Calculated properties

Ba8Ag5Au in I-4 was studied in r2SCAN (remark: metallic, and in good metals electrons carry most of the heat), where its B/G equals 3.55, its speed of longitudinal sound waves equals 2.18 km s⁻¹, its shear-wave speed cs equals 0.99 km s⁻¹, its mean sound velocity vm equals 1.11 km s⁻¹, its Debye temperature equals 98 K and its glass limit of κ_lat equals 0.20 W/mK. monoclinic ScAgCa₂Se₄ in P2/m was studied in r2SCAN, where its B/G equals 1.99, its speed of longitudinal sound waves equals 4.62 km s⁻¹, its shear-wave speed cs equals 2.53 km s⁻¹, its mean sound velocity vm equals 2.82 km s⁻¹, its Debye temperature equals 292 K and its glass limit of κ_lat equals 0.65 W/mK. Within r²SCAN+rVV10, monoclinic In₂S₅ in Cc is found to have a B/G of 2.21, a speed of longitudinal sound waves of 3.54 km s⁻¹, a shear-wave speed cs of 1.88 km s⁻¹, a mean sound velocity vm of 2.10 km s⁻¹, a Debye temperature of 218 K and a glass limit of κ_lat of 0.49 W/mK. Cs2FeCrS4 in Fddd was studied in r²SCAN+rVV10, where its B/G equals 2.55, its speed of longitudinal sound waves equals 2.97 km s⁻¹, its shear-wave speed cs equals 1.51 km s⁻¹, its mean sound velocity vm equals 1.69 km s⁻¹, its Debye temperature equals 164 K and its glass limit of κ_lat equals 0.35 W/mK.